Simulation summary

We ran PBEsol on NiAs-type CrSb (P6₃/mmc, No. 194) (remark: other calculations of this phase find no net moment) and found that its net magnetisation is 2.61 μB per formula unit.